Calculated properties

Nb2WCN2(11-20) surface (P-6m2), film thickness 4.4 Å | HSE06 | theoretical energy band gap: 0.00 eV
AgPdTe (P4/nmm) | HSE06 | theoretical energy band gap: 0.00 eV
Y6Mg23Cu (Fm-3m) | r2SCAN | theoretical energy band gap: 0.00 eV
Hf3RhCo2Al3 (P-62m), (10-10) surface, 5.9 Å film | HSE12s | theoretical energy band gap: 0.00 eV
Li2VI3F (Immm) | PBEsol+SOC | theoretical energy band gap: 0.00 eV
ZrCuAgZn (F-43m) | r2SCAN | theoretical energy band gap: 0.00 eV
Bi3SbTe6 (R3m), in the Bi3AsTe6 lattice | rev-vdW-DF2 | theoretical energy band gap: 0.16 eV
Cs2Sb3O(PO4)3 (P-1) | HSE06 | theoretical energy band gap: 5.13 eV
Ag3PtCl6F2 (C2/m) | HSE06 | theoretical energy band gap: 0.08 eV
SrSnS2 (P4/mmm), in the CaSnS2 lattice | r2SCAN | theoretical energy band gap: 0.00 eV
ZrMoSe3Te (P3m1), -1% biaxial strain in the (0001) plane | HSE06 | theoretical energy band gap: 0.00 eV
Ti6PtAl2 (P-62m), in the Hf6PtAl2 lattice | PBEsol+DMFT | theoretical energy band gap: 0.00 eV